{"formula": "As3AuIn4Sb2", "sg": "Imm2, orthorhombic", "xc": "MACE-MPA-0 (machine-learned potential)", "unit cell volume (20 atoms) [Å³]": 620.5}